Computed values

L10 PdPt / r²SCAN (remark: doubtful) / mixing energy relative to Pd and Pt in the Fm-3m structure -37.21 meV per atom